Computed values

optPBE-vdW predicts that Hf3NbN4 (Fmmm) (remark: doubtful: it includes the strain energy of another functional's geometry) has a relative energy vs. Pmmm ordering of -7.536 meV per atom. hybrid DFT (HSE06) predicts that GaHgZnV (#139) (remark: doubtful: it includes the strain energy of another functional's geometry) has a relative energy vs. Pmmm ordering of 9.360 meV per atom.